At the r2SCAN level, Ga2Mg5Bi [I4/mmm] (-0.8% biaxial strain in the (001) plane) shows an average volume per atom of 21.3 A^3/atom.
At the r²SCAN with HSE06 band edges level, Cl on S's site in BiRhS [P213] (remark: further charges may be stable) shows a (+1/0) donor level above the valence band of 0.93 eV and a (+1/0) donor level below the conduction band of 0.01 eV.
At the r2SCAN level, tetragonal Am2 Ba3 Ir2 O12 Sr1 [P-4, no. 81] shows an average net Bader charge per Ba atom of 1.57 e, an average net Bader charge per Sr atom of 1.64 e, an average net Bader charge per Am atom of 2.17 e, an average net Bader charge per Ir atom of 1.86 e and an average net Bader charge per O atom of -1.20 e.
According to r2SCAN, monoclinic P4 V1 [C2/c, no. 15] has a √⟨u²⟩ per Cartesian component for V at 0 K of 0.040 Å and a √⟨u²⟩ per Cartesian component for P at 0 K of 0.045 Å.
At the BEEF-vdW level, Fe4O5 [Cmcm] shows a heat of formation of -1.16 eV atom⁻¹.
According to r2SCAN, cubic La2 Pt3 Y2 [I2₁3, no. 199] has an average volume per atom of 25.5 A^3/atom.
According to r2SCAN, rhombohedral Li4 Nb1 O12 Ta3 [R3, no. 146] has an rms deviation of lithium atoms from their equilibrium positions along one axis at 0 K of 8.8 pm, an rms deviation of lithium atoms from their equilibrium positions along one axis at 300 K of 11.8 pm, an rms deviation of oxygen atoms from their equilibrium positions along one axis at 0 K of 5.5 pm, an rms deviation of oxygen atoms from their equilibrium positions along one axis at 300 K of 7.6 pm, an rms deviation of niobium atoms from their equilibrium positions along one axis at 0 K of 3.2 pm and an rms deviation of niobium atoms from their equilibrium positions along one axis at 300 K of 5.8 pm.
At the DSH+SOC level, tetragonal Ba1 Cu2 O2 [I4₁/amd, no. 141] (+4.5% shear strain between [001] and [100]) shows a calculated E_gap of 3.38 eV.